Calculated properties

1. NaTa3O8 in #14: r2SCAN magnetic moment per formula unit 0.00 μB
2. BiOsS in #14: r2SCAN+rVV10 magnetic moment per formula unit 0.00 μB
3. TlNb3S6 in P-62m: r2SCAN magnetic moment per formula unit 0.00 μB
4. LaYSb in #139: r2SCAN+rVV10 magnetic moment per formula unit 0.49 μB